We ran LDA on Hf₂SnS₃Se₃ (space group R3, no. 146) and found that its formation energy from the elements is -1.09 eV/atom.